First-principles data

Compound  Space group  System  Functional  Remark  Result
barite-type perchlorate of potash  -  free carriers (electrons)  HSE06 with spin–orbit coupling  -  Seebeck coefficient at 900 K (doping 1e+18 per cm³) -563 μV/K; Seebeck coefficient at 900 K (doping 1e+19 per cm³) -366 μV/K; Seebeck coefficient at 900 K (doping 1e+20 per cm³) -180 μV/K
RbNaMgP2O7  Cmc21  holes  r²SCAN with spin–orbit coupling  -  Seebeck coefficient at 900 K (doping 1e+18 per cm³) 798 μV/K; Seebeck coefficient at 900 K (doping 1e+19 per cm³) 600 μV/K; Seebeck coefficient at 900 K (doping 1e+20 per cm³) 401 μV/K; Seebeck coefficient at 900 K (doping 1e+21 per cm³) 199 μV/K
calcium hafnium oxide (CaHfO₃)  R3̄  positive charge carriers (holes)  HSE06 with spin–orbit coupling  -  Seebeck coefficient at 900 K (doping 1e+18 per cm³) 888 μV/K; Seebeck coefficient at 900 K (doping 1e+19 per cm³) 690 μV/K; Seebeck coefficient at 900 K (doping 1e+20 per cm³) 492 μV/K; Seebeck coefficient at 900 K (doping 1e+21 per cm³) 293 μV/K
I-copper tungsten sulfide  -  free carriers (electrons)  r²SCAN with spin–orbit coupling  -  Seebeck coefficient at 900 K (doping 1e+18 per cm³) -778 μV/K; Seebeck coefficient at 900 K (doping 1e+19 per cm³) -582 μV/K; Seebeck coefficient at 900 K (doping 1e+20 per cm³) -386 μV/K; Seebeck coefficient at 900 K (doping 1e+21 per cm³) -202 μV/K
TaNiTe₅  Cmcm  positive charge carriers (holes)  HSE06 with spin–orbit coupling  -  Seebeck coefficient at 900 K (doping 1e+18 per cm³) -4 μV/K; Seebeck coefficient at 900 K (doping 1e+19 per cm³) -4 μV/K; Seebeck coefficient at 900 K (doping 1e+20 per cm³) -4 μV/K; Seebeck coefficient at 900 K (doping 1e+21 per cm³) -5 μV/K
GaSbS₃  Pnma  positive charge carriers (holes)  HSE06 with spin–orbit coupling  -  Seebeck coefficient at 900 K (doping 1e+18 per cm³) 772 μV/K; Seebeck coefficient at 900 K (doping 1e+19 per cm³) 574 μV/K; Seebeck coefficient at 900 K (doping 1e+20 per cm³) 376 μV/K; Seebeck coefficient at 900 K (doping 1e+21 per cm³) 178 μV/K
TeOF₂  P2₁  positive charge carriers (holes)  r²SCAN with spin–orbit coupling  -  Seebeck coefficient at 900 K (doping 1e+18 per cm³) 784 μV/K; Seebeck coefficient at 900 K (doping 1e+19 per cm³) 586 μV/K; Seebeck coefficient at 900 K (doping 1e+20 per cm³) 388 μV/K; Seebeck coefficient at 900 K (doping 1e+21 per cm³) 193 μV/K
BeZnGe₂As₄  I4̄  positive charge carriers (holes)  HSE06 with spin–orbit coupling  -  Seebeck coefficient at 900 K (doping 1e+18 per cm³) 614 μV/K; Seebeck coefficient at 900 K (doping 1e+19 per cm³) 418 μV/K; Seebeck coefficient at 900 K (doping 1e+20 per cm³) 234 μV/K; Seebeck coefficient at 900 K (doping 1e+21 per cm³) 99 μV/K
B20 rhodium monogermanide  -  positive charge carriers (holes)  HSE06 with spin–orbit coupling  -  Seebeck coefficient at 900 K (doping 1e+18 per cm³) 32 μV/K; Seebeck coefficient at 900 K (doping 1e+19 per cm³) 32 μV/K; Seebeck coefficient at 900 K (doping 1e+20 per cm³) 37 μV/K; Seebeck coefficient at 900 K (doping 1e+21 per cm³) 65 μV/K
AgCuCdSiS₄  I4̄  free carriers (electrons)  HSE06 with spin–orbit coupling  -  Seebeck coefficient at 900 K (doping 1e+18 per cm³) -451 μV/K; Seebeck coefficient at 900 K (doping 1e+19 per cm³) -258 μV/K; Seebeck coefficient at 900 K (doping 1e+20 per cm³) -100 μV/K
tetragonal sodium tetrathiophosphate  -  free carriers (electrons)  HSE06 with spin–orbit coupling  -  Seebeck coefficient at 900 K (doping 1e+18 per cm³) -571 μV/K; Seebeck coefficient at 900 K (doping 1e+19 per cm³) -374 μV/K; Seebeck coefficient at 900 K (doping 1e+20 per cm³) -187 μV/K; Seebeck coefficient at 900 K (doping 1e+21 per cm³) -66 μV/K
Tl₂CdSnTe₄  I4̄2m  positive charge carriers (holes)  HSE06 with spin–orbit coupling  -  Seebeck coefficient at 900 K (doping 1e+18 per cm³) 115 μV/K; Seebeck coefficient at 900 K (doping 1e+19 per cm³) 332 μV/K; Seebeck coefficient at 900 K (doping 1e+20 per cm³) 166 μV/K; Seebeck coefficient at 900 K (doping 1e+21 per cm³) 73 μV/K
Rb₂KInF₆  P2₁/c  positive charge carriers (holes)  r²SCAN with spin–orbit coupling  The holes are so heavy that they may hop rather than move in bands, which the calculation assumes  Seebeck coefficient at 900 K (doping 1e+18 per cm³) 899 μV/K; Seebeck coefficient at 900 K (doping 1e+19 per cm³) 700 μV/K; Seebeck coefficient at 900 K (doping 1e+20 per cm³) 502 μV/K; Seebeck coefficient at 900 K (doping 1e+21 per cm³) 302 μV/K
Sr₆YGa(BO₃)₆  R3̄  free carriers (electrons)  r²SCAN with spin–orbit coupling  -  Seebeck coefficient at 900 K (doping 1e+18 per cm³) -558 μV/K; Seebeck coefficient at 900 K (doping 1e+19 per cm³) -361 μV/K; Seebeck coefficient at 900 K (doping 1e+20 per cm³) -175 μV/K
Ba2WO3F4  Cc  electrons  HSE06 with spin–orbit coupling  -  Seebeck coefficient at 900 K (doping 1e+18 per cm³) -770 μV/K; Seebeck coefficient at 900 K (doping 1e+19 per cm³) -572 μV/K; Seebeck coefficient at 900 K (doping 1e+20 per cm³) -373 μV/K; Seebeck coefficient at 900 K (doping 1e+21 per cm³) -169 μV/K
CdSiP2  I-42d  holes  r²SCAN with spin–orbit coupling  -  Seebeck coefficient at 900 K (doping 1e+18 per cm³) 734 μV/K; Seebeck coefficient at 900 K (doping 1e+19 per cm³) 537 μV/K; Seebeck coefficient at 900 K (doping 1e+20 per cm³) 344 μV/K; Seebeck coefficient at 900 K (doping 1e+21 per cm³) 168 μV/K
Zn₂BeO₃  Imm2  positive charge carriers (holes)  r²SCAN with spin–orbit coupling  -  Seebeck coefficient at 900 K (doping 1e+18 per cm³) 765 μV/K; Seebeck coefficient at 900 K (doping 1e+19 per cm³) 567 μV/K; Seebeck coefficient at 900 K (doping 1e+20 per cm³) 371 μV/K; Seebeck coefficient at 900 K (doping 1e+21 per cm³) 190 μV/K
TiRuRhAl  F4̄3m  free carriers (electrons)  HSE06 with spin–orbit coupling  -  Seebeck coefficient at 900 K (doping 1e+18 per cm³) 30 μV/K; Seebeck coefficient at 900 K (doping 1e+19 per cm³) -115 μV/K; Seebeck coefficient at 900 K (doping 1e+20 per cm³) -320 μV/K; Seebeck coefficient at 900 K (doping 1e+21 per cm³) -148 μV/K
osmium ditelluride (OsTe₂)  Pnnm  positive charge carriers (holes)  r²SCAN with spin–orbit coupling  The undoped crystal's own electrons and holes change the coefficient by 10 μV/K or more up to 10¹⁹ per cm³ at 900 K, and the second set's often at heavier doping and lower temperature too. Those values hang on the gap, and on giving electrons and holes the same relaxation time. r2SCAN usually makes a gap too narrow. HSE06 gives these bands a gap of 1.07 eV  Seebeck coefficient at 900 K (doping 1e+18 per cm³) 92 μV/K; Seebeck coefficient at 900 K (doping 1e+19 per cm³) 467 μV/K; Seebeck coefficient at 900 K (doping 1e+20 per cm³) 316 μV/K; Seebeck coefficient at 900 K (doping 1e+21 per cm³) 166 μV/K
rubidium fluoroberyllate (Rb₂BeF₄)  Pnma  positive charge carriers (holes)  r²SCAN with spin–orbit coupling  The holes are so heavy that they may hop rather than move in bands, which the calculation assumes  Seebeck coefficient at 900 K (doping 1e+18 per cm³) 909 μV/K; Seebeck coefficient at 900 K (doping 1e+19 per cm³) 710 μV/K; Seebeck coefficient at 900 K (doping 1e+20 per cm³) 512 μV/K; Seebeck coefficient at 900 K (doping 1e+21 per cm³) 314 μV/K
Ca2ZnGe2O7  P-421m  electrons  HSE06 with spin–orbit coupling  -  Seebeck coefficient at 900 K (doping 1e+18 per cm³) -525 μV/K; Seebeck coefficient at 900 K (doping 1e+19 per cm³) -329 μV/K; Seebeck coefficient at 900 K (doping 1e+20 per cm³) -149 μV/K
gamma-trigermanium tetranitride  Fd3̄m  free carriers (electrons)  r²SCAN with spin–orbit coupling  -  Seebeck coefficient at 900 K (doping 1e+18 per cm³) -628 μV/K; Seebeck coefficient at 900 K (doping 1e+19 per cm³) -430 μV/K; Seebeck coefficient at 900 K (doping 1e+20 per cm³) -239 μV/K; Seebeck coefficient at 900 K (doping 1e+21 per cm³) -83 μV/K
C₇H₂Ag₂O₆  C2/c  positive charge carriers (holes)  HSE06 with spin–orbit coupling  -  Seebeck coefficient at 900 K (doping 1e+18 per cm³) 736 μV/K; Seebeck coefficient at 900 K (doping 1e+19 per cm³) 538 μV/K; Seebeck coefficient at 900 K (doping 1e+20 per cm³) 340 μV/K; Seebeck coefficient at 900 K (doping 1e+21 per cm³) 153 μV/K
CuGaI₄  I4̄  free carriers (electrons)  r²SCAN with spin–orbit coupling  -  Seebeck coefficient at 900 K (doping 1e+18 per cm³) -716 μV/K; Seebeck coefficient at 900 K (doping 1e+19 per cm³) -518 μV/K; Seebeck coefficient at 900 K (doping 1e+20 per cm³) -323 μV/K; Seebeck coefficient at 900 K (doping 1e+21 per cm³) -140 μV/K
Ti2Ni2InSb  I-42d  electrons  r²SCAN with spin–orbit coupling  The undoped crystal's own electrons and holes change the coefficient by 10 μV/K or more up to 10¹⁹ per cm³ at 600 K and up to 10²⁰ at 900 K, and the second set's often at heavier doping and lower temperature too. Those values hang on the gap, and on giving electrons and holes the same relaxation time. HSE06 gives these bands a gap of 0.60 eV  Seebeck coefficient at 900 K (doping 1e+18 per cm³) -136 μV/K; Seebeck coefficient at 900 K (doping 1e+19 per cm³) -186 μV/K; Seebeck coefficient at 900 K (doping 1e+20 per cm³) -307 μV/K; Seebeck coefficient at 900 K (doping 1e+21 per cm³) -158 μV/K
YAsS  Pnma  positive charge carriers (holes)  r²SCAN with spin–orbit coupling  The undoped crystal's own electrons and holes change the coefficient by 10 μV/K or more up to 10¹⁹ per cm³ at 300 K, up to 10¹⁹ at 600 K and up to 10²⁰ at 900 K, and the second set's often at heavier doping and lower temperature too. Those values, of which some even have their sign reversed, hang on the gap, and on giving electrons and holes the same relaxation time. r2SCAN usually makes a gap too narrow  Seebeck coefficient at 900 K (doping 1e+18 per cm³) -66 μV/K; Seebeck coefficient at 900 K (doping 1e+19 per cm³) -44 μV/K; Seebeck coefficient at 900 K (doping 1e+20 per cm³) 87 μV/K; Seebeck coefficient at 900 K (doping 1e+21 per cm³) 98 μV/K
BaMg₂Pb₂  P4/nmm  free carriers (electrons)  r²SCAN with spin–orbit coupling  The undoped crystal's own electrons and holes change the coefficient by 10 μV/K or more up to 10²⁰ per cm³ at 300 K, up to 10²¹ at 600 K and up to 10²¹ at 900 K, and the second set's often at heavier doping and lower temperature too. Those values hang on the overlap, and on giving electrons and holes the same relaxation time. r2SCAN can close a real gap. HSE06 gives these bands no gap  Seebeck coefficient at 900 K (doping 1e+18 per cm³) -43 μV/K; Seebeck coefficient at 900 K (doping 1e+19 per cm³) -43 μV/K; Seebeck coefficient at 900 K (doping 1e+20 per cm³) -39 μV/K; Seebeck coefficient at 900 K (doping 1e+21 per cm³) -14 μV/K
tetragonal double perovskite barium holmium tantalate  -  positive charge carriers (holes)  HSE06 hybrid DFT  -  Seebeck coefficient at 900 K (doping 1e+18 per cm³) 866 μV/K; Seebeck coefficient at 900 K (doping 1e+19 per cm³) 667 μV/K; Seebeck coefficient at 900 K (doping 1e+20 per cm³) 469 μV/K; Seebeck coefficient at 900 K (doping 1e+21 per cm³) 271 μV/K
Mg₃Al₂N₄  C2/c  free carriers (electrons)  r²SCAN with spin–orbit coupling  -  Seebeck coefficient at 900 K (doping 1e+18 per cm³) -481 μV/K; Seebeck coefficient at 900 K (doping 1e+19 per cm³) -286 μV/K; Seebeck coefficient at 900 K (doping 1e+20 per cm³) -117 μV/K
La2BiInO7  Imma  electrons  HSE06 with spin–orbit coupling  -  Seebeck coefficient at 900 K (doping 1e+18 per cm³) -532 μV/K; Seebeck coefficient at 900 K (doping 1e+19 per cm³) -335 μV/K; Seebeck coefficient at 900 K (doping 1e+20 per cm³) -155 μV/K
Ba₅Ti₂N₆  P1̄  free carriers (electrons)  HSE06 with spin–orbit coupling  -  Seebeck coefficient at 900 K (doping 1e+18 per cm³) -653 μV/K; Seebeck coefficient at 900 K (doping 1e+19 per cm³) -455 μV/K; Seebeck coefficient at 900 K (doping 1e+20 per cm³) -261 μV/K; Seebeck coefficient at 900 K (doping 1e+21 per cm³) -97 μV/K
skutterudite rhodium triphosphide  -  positive charge carriers (holes)  HSE06 with spin–orbit coupling  -  Seebeck coefficient at 900 K (doping 1e+18 per cm³) 5 μV/K; Seebeck coefficient at 900 K (doping 1e+19 per cm³) 12 μV/K; Seebeck coefficient at 900 K (doping 1e+20 per cm³) 53 μV/K